Calculated properties

* Pt2PdSn (P4/mmm): r²SCAN average Pt Bader charge -0.50 e, average Pd Bader charge -0.13 e, average Sn Bader charge 1.14 e
* C13H13NO2 (P21): r2SCAN+rVV10 average C Bader charge 0.16 e, average H Bader charge 0.12 e, average O Bader charge -1.18 e, average N Bader charge -1.26 e
* Rb2KCrF6 (Fm-3m): r2SCAN+U average Rb Bader charge 0.92 e, average K Bader charge 0.88 e, average Cr Bader charge 2.04 e, average F Bader charge -0.79 e
* MnPd14Al (P4/mmm): r²SCAN average Mn Bader charge 0.99 e, average Pd Bader charge -0.20 e, average Al Bader charge 1.83 e
* AgPdIrO4 (Imma): r²SCAN average Ag Bader charge 0.76 e, average Pd Bader charge 0.93 e, average Ir Bader charge 1.96 e, average O Bader charge -0.91 e
* C12H28Cl2CuN4O10 (P-1): r2SCAN+rVV10 average N Bader charge -1.12 e, average H Bader charge 0.18 e, average Cu Bader charge 1.01 e, average C Bader charge 0.20 e, average O Bader charge -1.07 e, average Cl Bader charge 3.30 e
* CsSrGaSe3 (Cmcm): r2SCAN+rVV10 average Cs Bader charge 0.81 e, average Sr Bader charge 1.50 e, average Ga Bader charge 0.99 e, average Se Bader charge -1.10 e
* ScNb2Al (P4/mmm): r²SCAN average Sc Bader charge 1.35 e, average Nb Bader charge -0.29 e, average Al Bader charge -0.77 e
* AuGeS (Pmn21): r²SCAN average Au Bader charge -0.17 e, average Ge Bader charge 0.82 e, average S Bader charge -0.65 e
* Ba8As3PBr4 (R-3m): r2SCAN+rVV10 average Ba Bader charge 1.36 e, average As Bader charge -1.87 e, average P Bader charge -1.90 e, average Br Bader charge -0.85 e
* CaMgIn2 (Pnma): r²SCAN average Ca Bader charge 1.34 e, average Mg Bader charge 1.30 e, average In Bader charge -1.32 e
* CaYAu5Ga2 (P4/mmm): r²SCAN average Ca Bader charge 1.43 e, average Y Bader charge 1.83 e, average Au Bader charge -0.75 e, average Ga Bader charge 0.23 e
* BaPd3 (R-3m): r²SCAN average Ba Bader charge 1.22 e, average Pd Bader charge -0.41 e
* hemihedrite (Pb10ZnCr6Si2O32F2): r²SCAN average Pb Bader charge 1.53 e, average Zn Bader charge 1.47 e, average Cr Bader charge 2.17 e, average Si Bader charge 3.30 e, average O Bader charge -1.09 e, average F Bader charge -0.76 e
* Sc2Te (C2/m): r2SCAN+rVV10 average Sc Bader charge 0.73 e, average Te Bader charge -1.46 e
* C6H6LaNO8S (P-1): r2SCAN+rVV10 average N Bader charge -0.71 e, average H Bader charge 0.31 e, average La Bader charge 2.34 e, average C Bader charge 0.44 e, average O Bader charge -1.27 e, average S Bader charge 4.08 e
* LaBiSnO6 (P-31c): r²SCAN average La Bader charge 2.30 e, average Bi Bader charge 2.61 e, average Sn Bader charge 2.55 e, average O Bader charge -1.24 e
* Ba6Si2Sb (Immm): r²SCAN average Ba Bader charge 0.91 e, average Si Bader charge -1.63 e, average Sb Bader charge -1.98 e
* Y5Si2Se2 (Cmce): r²SCAN average Y Bader charge 1.48 e, average Si Bader charge -2.09 e, average Se Bader charge -1.62 e
* BaCa2Ga4 (Immm): r²SCAN average Ba Bader charge 1.20 e, average Ca Bader charge 1.37 e, average Ga Bader charge -0.98 e
* SrIn3Ga2 (Immm): r²SCAN average Sr Bader charge 1.32 e, average In Bader charge -0.12 e, average Ga Bader charge -0.48 e
* Cu5Sn2S7 (Cc): r²SCAN average Cu Bader charge 0.57 e, average Sn Bader charge 1.50 e, average S Bader charge -0.84 e
* Na3Pd3In2 (P-62m): r²SCAN average Na Bader charge 0.74 e, average Pd Bader charge -0.97 e, average In Bader charge 0.34 e
* BaAt3 (P21/m): r2SCAN+rVV10 average Ba Bader charge 1.45 e, average At Bader charge -0.48 e